Computed values

DFT-PBEsol gives monoclinic In5P2AsNSb (Cm) a formation energy from the elements of -0.04 eV/atom.
DFT-r2SCAN predicts that tetragonal Rh2IrO6 (P42/mnm) has a worst-axis ρ0λ of 34.9 ×10⁻¹⁶ Ω m² and a spin polarization of the current of 23 %.
r2SCAN+U+rVV10 gives rhombohedral K4MnBr6 (R-3c) a formation energy from the elements of -1.79 eV/atom.
DFT-HSE06 predicts that CoCu5 (P2/m) has a calculated energy gap of 0.00 eV.